First-principles data

- MoGa₄ in Im3̄m: r²SCAN (remark: metallic, and in good metals electrons carry most of the heat) bulk over shear modulus 1.45, longitudinal sound speed 5.50 km/s, transverse sound speed 3.30 km/s, mean sound speed 3.65 km/s, Debye temperature 401 K, minimum lattice thermal conductivity 0.92 W/(m K)
- La₂Ru₂Sn₂N in C2/m: r²SCAN colour CIELAB (L*) 74, colour CIELAB (a*) -1, colour CIELAB (b*) -1, colour CIELAB (C*) 1
- La₂Pt₂O₅ in P4₂/m: r²SCAN hole mass (in the ab plane) 5.2 m_e, hole mass (along c) 4.8 m_e
- CsAgBiF₆ in P1: r²SCAN nearest neighbours (Ag–F) 2.05 Å, nearest neighbours (Bi–F) 2.10 Å, nearest neighbours (Cs–F) 2.89 Å
- Sr3Au4As2 in C2/m: r2SCAN+rVV10 mean Bader basin volume (Sr) 18.5 Å³, mean Bader basin volume (Au) 27.8 Å³, mean Bader basin volume (As) 26.8 Å³
- Fe₇Au₉ in I4/mmm: r²SCAN (remark: not the ground state) density of states within about 0.4 eV of the Fermi level 0.714 states/eV per atom, spin polarisation near the Fermi level -8.48 %, largest spin moment on one atom 3.360 μB
- Rh5Al2Si in Pbam: r²SCAN (remark: metallic, and in good metals electrons carry most of the heat) bulk over shear modulus 2.09, longitudinal sound speed 6.39 km/s, transverse sound speed 3.45 km/s, mean sound speed 3.85 km/s, Debye temperature 485 K, minimum lattice thermal conductivity 1.3 W/(m K)
- SnSe2 in R-3m: r2SCAN + SOC (remark: The undoped crystal's own electrons and holes change the coefficient by 10 μV/K or more up to 10¹⁹ per cm³ at 600 K and up to 10²⁰ at 900 K, and the second set's often at heavier doping and lower temperature too. Those values, of which some even have their sign reversed, hang on the gap, and on giving electrons and holes the same relaxation time. r2SCAN usually makes a gap too narrow. HSE06 gives these bands a gap of 0.95 eV) undoped Seebeck coefficient (a, 300 K) -556 μV/K, undoped Seebeck coefficient (a, 600 K) -277 μV/K, undoped Seebeck coefficient (a, 900 K) -199 μV/K, undoped Seebeck coefficient (c, 600 K) -24 μV/K, undoped Seebeck coefficient (c, 900 K) -26 μV/K
- ordered Mg₀.₇₅Cd₀.₂₅O in Cmmm: r²SCAN hole mass (along a) 0.53 m_e, hole mass (along c) 2.6 m_e
- MgCu₅ (100) surface in C2/m, t_film = 15.5 Å: HSE calculated band gap 0.00 eV
- ordered Mg₀.₅Cd₀.₅Cu₂O₃ in Pmm2: AM05 calculated band gap 0.00 eV
- AuPS₂ in Pm: r2SCAN+rVV10 hole mass (along b) 0.34 m_e, hole mass (along a) 2.2 m_e
- silver zinc tin sulfide in I4̄, S monovacancy: r2SCAN with HSE06 band edges (remark: further charges may be stable) zero phonon line (electron capture at charge +2) 0.92 eV, relaxation energy (electron capture at charge +2) 0.44 eV, mean phonon energy (electron capture at charge +2) 29 meV, lower bound on the Huang Rhys factor (electron capture at charge +2) 15.2, classical barrier to nonradiative capture (electron capture at charge +2) 0.13 eV, emission peak if radiative (electron capture at charge +2) 0.49 eV
- Ba₂SrTi₃O₉ in Cmm2: r²SCAN electron mass (along a) 0.47 m_e, electron mass (along b) 0.48 m_e, electron mass (along c) 11 m_e
- Ba₆SnNb₄O₁₈ in R3̄m, La substitutional on Ba, on the 6c site with fractional coordinates (0, 0, 0.09): HSE (remark: further charges may be stable) transition level above valence band (+1/0) 4.06 eV, transition level below conduction band (+1/0) 0.71 eV
- ZrNb3Ga2C2 in P3m1: r²SCAN mean Bader charge (Zr) 1.56 e, mean Bader charge (Nb) 1.29 e, mean Bader charge (Ga) -0.78 e, mean Bader charge (C) -1.93 e